First-principles data

Zr₂MoWGe₄Si₄ (C222, orthorhombic); PET-OMat-S (machine-learned potential); bulk modulus: 144 GPa
Fr₂AsOF₅ (I4mm, tetragonal); r²SCAN; bulk modulus: 18 GPa